DFT results

Within BLYP, Pd4Cu3Sn2 (C2/m, monoclinic) (+1% (100) biaxial strain) is found to have a calculated band gap of 0.00 eV. Within DFT-HSE06, Cr2SeSCl2 (Pmm2) is found to have a calculated band gap of 1.36 eV. LaRu2Si2N (I4/mmm) was studied in DFT-HSE06, where its calculated band gap equals 0.00 eV. Within DFT-PBEsol, Fe2Au6Li (C2/m, monoclinic) is found to have a calculated band gap of 0.00 eV. Ga4BiSb3S8 (R-3m, rhombohedral) was studied in DFT-r2SCAN, where its calculated band gap equals 0.00 eV. GaCl3 (gallium(III) chloride) (C2/m, monoclinic) was studied in DFT-HSE06, where its calculated band gap equals 5.83 eV. The (10-10) surface plane of Cu3Sn2Bi (P6_3/mmc, hexagonal) (10.9 Å slab) was studied in HISS, where its calculated band gap equals 0.00 eV. Within DFT-r2SCAN, La2ZnAl7 (P4mm) is found to have a calculated band gap of 0.00 eV. Within QSGW, BiPO4 (bismuth(III) phosphate) (Cmcm, orthorhombic) is found to have a calculated band gap of 6.52 eV. Experiment gives BiPO4 (phase not stated) a band gap of 3.7 eV. Na2ZnGeSeS3 (Cm, monoclinic) (lattice parameters set to Na2ZnSnSeS3 values) was studied in B1WC, where its calculated band gap equals 2.02 eV. Within DFT-r2SCAN, Sc9Sn3C2 (P-3m1, trigonal) is found to have a calculated band gap of 0.00 eV. CuPO3 (Pma2, orthorhombic) was studied in DFT-r2SCAN, where its calculated band gap equals 2.43 eV. Ag3NOF8 (P4/n, tetragonal) was studied in DFT-HSE06, where its calculated band gap equals 1.39 eV. BaCaAgBi (F-43m, cubic) was studied in WC, where its calculated band gap equals 0.00 eV. Zr2WSi6 (C222) was studied in DFT-r2SCAN, where its calculated band gap equals 0.00 eV. C16H18NPS2 (P-1) was studied in r2SCAN+rVV10, where its calculated band gap equals 2.66 eV.